First-principles data

Mg4Zn2Ni3O9 (space group Fm-3m)
functional: HSE
unit cell volume: 2009 Å³
number of atoms in the cell: 216

ordered GaSb0.25As0.75 (space group #156)
functional: RPBE+D3
unit cell volume (8 atoms): 199.7 Å³

α-Pt2Si
functional: MS2
unit cell volume: 91.14 Å³
number of formula units Z: 2

BiP3Se2Te4 (space group Imm2)
functional: r²SCAN
unit cell volume (20 atoms): 518.9 Å³

Ta2W3 (space group #69)
functional: GGA-PBE
unit cell volume: 336.6 Å³
number of formula units Z: 4

Ba2TiNbO6 (space group #123)
functional: GGA-PBEsol
unit cell volume (Z = 1): 131.1 Å³

Ce2Ni5C3 (space group #127)
functional: r²SCAN
unit cell volume (20 atoms): 267.6 Å³

Ca2ThTeS3 (space group #38)
functional: SevenNet-0 (machine-learned potential)
unit cell volume: 408.0 Å³
number of formula units Z: 2